Q: What does r2SCAN+rVV10 give for KNi(N2HS2)(CN)2 (P21/c, #14)?
A: The energy above the ground-state hull is 331 meV/atom, the cohesive energy is 4.50 eV per atom and the density is 2.17 g/cc.

Q: What does DFT (r2SCAN) give for Ce5AgSn3 (P63/mcm, #193)?
A: The spontaneous magnetization is 0.31 T and the spin polarization at EF is 88 %.

Task: estimate the r2SCAN+rVV10 result for a-SnO2–SiO2–WO3 (57 mol% SnO2, 29 mol% SiO2, 14 mol% WO3) (remark: a learned potential made the glass).
Answer: density 5.11 g/cc

Q: What does DFT (r2SCAN) give for Ca7BeNb8F48 (P1, #1)?
A: The elastic shear modulus is 13 GPa and the Young's modulus of elasticity is 25 GPa.